Simulation summary

crystal & functional & remark & high-frequency dielectric constant ε$_{∞}$ & static dielectric constant \\
\hline
a-Sn$_{0.12}$Ge$_{0.21}$Se$_{0.67}$ & r2SCAN+rVV10 & a learned potential made the glass & 6.97 & 10.9 \\
amorphous Si50K30B13Na7 oxide & r2SCAN+rVV10 & a learned potential made the glass; the cells have voids & 2.20 & 5.56 \\
a-In$_{0.49}$Ga$_{0.32}$Mg$_{0.12}$Zn$_{0.07}$O$_{1.405}$ & r2SCAN+rVV10 & a learned potential made the glass & 4.05 & 14.6 \\
a-Ta$_{0.67}$Bi$_{0.21}$Al$_{0.06}$W$_{0.06}$O$_{2.26}$ & r2SCAN+rVV10 & a learned potential made the glass & 4.38 & 22.0 \\
a-Ge$_{0.23}$Sb$_{0.23}$Se$_{0.54}$ & r2SCAN+rVV10 & a learned potential made the glass & 10.5 & 22.3 \\
amorphous Si77B23 oxynitride with 77% N & r2SCAN+rVV10 & a learned potential made the glass & 3.59 & 7.17 \\
a-Si$_{0.9}$Li$_{0.1}$O$_{1.85}$ & r2SCAN+rVV10 & a learned potential made the glass & 2.20 & 4.56 \\
a-Al$_{0.35}$Si$_{0.35}$K$_{0.25}$Sr$_{0.05}$O$_{1.4}$ & r2SCAN+rVV10 & a learned potential made the glass; the cells have voids & 2.32 & 7.01 \\
a-Ta$_{0.44}$Si$_{0.37}$Hf$_{0.19}$O$_{2.22}$ & r2SCAN+rVV10 & a learned potential made the glass & 3.43 & 11.4 \\
a-Ti$_{0.35}$Te$_{0.65}$O$_{2}$ & r2SCAN+rVV10 & a learned potential made the glass & 4.88 & 29.8 \\
a-Si$_{0.58}$Sr$_{0.35}$Ba$_{0.07}$O$_{1.58}$ & r2SCAN+rVV10 & a learned potential made the glass & 2.60 & 8.24 \\
a-Si$_{0.59}$Al$_{0.41}$O$_{1.795}$ & r2SCAN+rVV10 & a learned potential made the glass & 2.28 & 4.93 \\